- GaBPSb (P3m1): DFT-LDA conventional cell volume 75.14 Å³, number of formula units Z 1
- Mg₂YAg (F-43m): GGA-PBEsol conventional cell volume 345.6 Å³, number of atoms in the cell 16
- Ti2Sb (P63/mmc): MACE-MPA-0 (machine-learned potential) conventional cell volume (Z = 2) 108.1 Å³
- Ba₂TaO₅ (P-1): r²SCAN conventional cell volume 1248 Å³, number of atoms in the cell 80
- Sn₂GeN₄ (Fd-3m): r²SCAN conventional cell volume (Z = 8) 673.1 Å³
- CsGdGeS₄ (P2₁): r²SCAN+rVV10 conventional cell volume 384.0 Å³, number of formula units Z 2
- Pd2In3 (P-3m1): PET-OMat-S (machine-learned potential) conventional cell volume 104.1 Å³, number of formula units Z 1
- copper(I) iodide (P6₃/mmc): optB86b-vdW conventional cell volume (Z = 2) 109.8 Å³
- MoCo₄Pt (F-43m): GGA-PBEsol conventional cell volume (24 atoms) 277.7 Å³, volume per atom 11.57 Å³
- NaBa₄Al₂B₈O₁₈Cl₃ (P4₂nm): r²SCAN conventional cell volume (Z = 2) 1004 Å³
- α-pentatantalum trisilicide: r²SCAN conventional cell volume 505.3 Å³, number of formula units Z 4
- Pd₃PtNi₈ (C2/m): MACE-MPA-0 (machine-learned potential) conventional cell volume 301.5 Å³, number of atoms in the cell 24
- BaSrLa₄Cd₂O₁₀ (I422): SevenNet-l3i5+D3(BJ) (machine-learned potential) conventional cell volume 581.3 Å³, number of formula units Z 2
- lithium aluminum disulfide (I-42d): AM05 conventional cell volume 317.8 Å³, number of formula units Z 4
- cubic strontium magnesium molybdate: GGA-PBE conventional cell volume (Z = 4) 506.0 Å³
- Pb2TiNbO6 (P4/mmm): GGA-PBEsol conventional cell volume 126.4 Å³, number of atoms in the cell 10
- Li2CuPO4 (Cmcm): HSE conventional cell volume 336.3 Å³, number of atoms in the cell 32
- Ca₂FePtO₆ (C2/m): r²SCAN+U conventional cell volume 229.4 Å³, number of atoms in the cell 20
- NaLi2Sb (I-4m2): r²SCAN conventional cell volume 483.1 Å³, number of formula units Z 6
- C₁₆H₁₄BrNO₂S₂ (P-1): r²SCAN+rVV10 conventional cell volume 801.4 Å³, number of formula units Z 2
- SrAgAsO₄ (Cmcm): MACE-MPA-0 (machine-learned potential) conventional cell volume (28 atoms) 444.9 Å³, volume per atom 15.89 Å³
- Sn₈SSe₃Te₄ (R-3m): GAM conventional cell volume (hexagonal axes, 48 atoms) 1574 Å³
- Co₂BeB₂ (P4/mbm): r²SCAN conventional cell volume (10 atoms) 76.90 Å³
- BaSrPbSi₃O₉ (P-1): r²SCAN conventional cell volume (Z = 2) 457.5 Å³
- TiNi₂Pt (P4/mmm): GGA-PBEsol conventional cell volume (4 atoms) 49.98 Å³
- Mg₂Al₅ (C2/m): PET-OMAD-S (machine-learned potential) conventional cell volume 248.1 Å³, number of formula units Z 2, volume per atom 17.72 Å³
- RbNa₂As (R-3m): BEEF-vdW conventional cell volume (hexagonal axes) 404.5 Å³, number of formula units Z 3, volume per atom 33.71 Å³
- Ti16Ge8O47Te (P1): HSE conventional cell volume (Z = 1) 1424 Å³
- CoTl₂O₄ (Cmcm): PBE+U conventional cell volume (Z = 4) 411.6 Å³
- fluorite-type germanium dioxide: rigid-ion Morse (force field) conventional cell volume (Z = 4) 107.3 Å³
- Nd₅Mg₄₁ (I4/m): r²SCAN conventional cell volume (92 atoms) 2230 Å³
- AlGa4N4P (Cm): HSE conventional cell volume 252.3 Å³, number of formula units Z 2